First-principles data

zero-dimensional perovskite Cs4SnBr6 | r²SCAN+rVV10 | specific isochoric heat capacity c_v at T = 298 K: 0.240 kJ/(kg K)
FeSc2VO6 (space group P1, no. 1) | r²SCAN+U | specific isochoric heat capacity c_v at T = 298 K: 0.652 kJ/(kg K)
YIn3S6 (space group P21/m, no. 11) | r²SCAN | specific isochoric heat capacity c_v at T = 298 K: 0.368 kJ/(kg K)
Yb3P6O6N8 (space group P-3, no. 147) | r²SCAN | specific isochoric heat capacity c_v at T = 298 K: 0.388 kJ/(kg K)
SnP2O6 (space group Cc) | r²SCAN | specific isochoric heat capacity c_v at T = 298 K: 0.527 kJ/(kg K)
MgZnHfO4 (space group Imma, no. 74) | r²SCAN | specific isochoric heat capacity c_v at T = 298 K: 0.405 kJ/(kg K)
Nb2Co2InSb (space group I-42d) | r²SCAN | specific isochoric heat capacity c_v at T = 298 K: 0.256 kJ/(kg K)
Mg2V2O7 (space group C2/c, no. 15) | r²SCAN | specific isochoric heat capacity c_v at T = 298 K: 0.744 kJ/(kg K)
Mg4Te3Se (space group P-4m2, no. 115) | r²SCAN+rVV10 | specific isochoric heat capacity c_v at T = 298 K: 0.333 kJ/(kg K)
Ca2ZnSnO5 (space group Cmc21, no. 36) | r²SCAN | specific isochoric heat capacity c_v at T = 298 K: 0.522 kJ/(kg K)
Y4AgBiS8 (space group R3m) | r²SCAN+rVV10 | specific isochoric heat capacity c_v at T = 298 K: 0.348 kJ/(kg K)
NiCrO4 (space group Cmcm) | r²SCAN+U | specific isochoric heat capacity c_v at T = 298 K: 0.613 kJ/(kg K)
BaSnS2 (space group Pm, no. 6) | r²SCAN+rVV10 | specific isochoric heat capacity c_v at T = 298 K: 0.296 kJ/(kg K)
Ba2ZnPN (space group P21/m, no. 11) | r²SCAN+rVV10 | specific isochoric heat capacity c_v at T = 298 K: 0.298 kJ/(kg K)
BeSnSb2 (space group I-42d, no. 122) | r²SCAN+rVV10 | specific isochoric heat capacity c_v at T = 298 K: 0.240 kJ/(kg K)
ilmenite CoTiO3 | r²SCAN+U | specific isochoric heat capacity c_v at T = 298 K: 0.612 kJ/(kg K)
hexagonal YGaO3 (space group P63cm) | r²SCAN | specific isochoric heat capacity c_v at T = 298 K: 0.469 kJ/(kg K)
AlPO4·2H2O (space group P21/c, no. 14) | r²SCAN | specific isochoric heat capacity c_v at T = 298 K: 0.976 kJ/(kg K)
SiSeS (space group Cmmm) | r²SCAN+rVV10 | specific isochoric heat capacity c_v at T = 298 K: 0.455 kJ/(kg K)
LiVPO4 (space group Cmcm, no. 63) | r²SCAN+U | specific isochoric heat capacity c_v at T = 298 K: 0.756 kJ/(kg K)
Gd2GeO5 (space group C2/c, no. 15) | r²SCAN | specific isochoric heat capacity c_v at T = 298 K: 0.333 kJ/(kg K)
Cu2FeGeSe4 (space group I-42m) | r²SCAN | specific isochoric heat capacity c_v at T = 298 K: 0.331 kJ/(kg K)
ZnSnP2 (space group P-4m2) | r²SCAN | specific isochoric heat capacity c_v at T = 298 K: 0.362 kJ/(kg K)
CaSc2S4 (space group Pnma, no. 62) | r²SCAN | specific isochoric heat capacity c_v at T = 298 K: 0.613 kJ/(kg K)